DFT results

Crystal	Symmetry	Method	Volume [Å³ per atom]
Y2Ir4AlSi3	P-4m2	r2SCAN	16.8